1. Bi2TiWO8 in C2: GGA-PBE cell volume V (24 atoms) 319.1 Å³, volume per atom 13.30 Å³
2. Cd3Sn3S4Se2 in C2/m, #12: r²SCAN cell volume V (24 atoms) 563.7 Å³